NbPt₉Cu₂ in No. 123 by DFT (r2SCAN) → ρλ product along the least favorable axis 12.1 ×10⁻¹⁶ Ω m²
Cr₂RuN in No. 160 by DFT (r2SCAN) → ρλ product along the least favorable axis 24.0 ×10⁻¹⁶ Ω m²